Simulation summary

NaBi5Ta4O18 [Cm]; HSE; total spin moment 0.00 μB/formula unit
Bi4O5S [C2/c]; r²SCAN+rVV10; total spin moment 0.00 μB/formula unit
Ni2Ir [P-6m2]; r²SCAN (remark: another spin order may be lower); total spin moment 2.35 μB/formula unit
Mn3CoNi8 [P4/mmm]; DFT-LDA (remark: another spin order may be lower); total spin moment 11.28 μB/formula unit
Cs2BaSrI6 [P21/m]; r²SCAN+rVV10; total spin moment 0.00 μB/formula unit
YSbO3 [R-3]; HSE; total spin moment 0.00 μB/formula unit
spinel ZnIn2O4 [Fd-3m]; r²SCAN; total spin moment 0.00 μB/formula unit
uranyl oxide (UO3) [Pm-3m]; r²SCAN; total spin moment 0.00 μB/formula unit
Cu2CoSiSe4 [Fmm2]; r²SCAN; total spin moment 0.00 μB/formula unit
LaCrSi3 [P63/mmc]; r²SCAN; total spin moment 1.81 μB/formula unit
β-rhenium(IV) oxide; GGA-PBEsol; total spin moment 0.00 μB/formula unit
Ca2Pd2Si [Fdd2]; DFT-LDA; total spin moment 0.00 μB/formula unit
MgTe2O5 [Pbcn]; r²SCAN+rVV10; total spin moment 0.00 μB/formula unit
MnSO4 [Cmcm]; optB86b-vdW (remark: in its own antiferromagnetic order); total spin moment 0.00 μB/formula unit
Mn3Sn [P63/mmc]; GGA-PBEsol (remark: other calculations of this phase find no net moment); total spin moment 5.00 μB/formula unit
CsMo2Cl7 [P21/m]; r²SCAN; total spin moment 6.0 μB/formula unit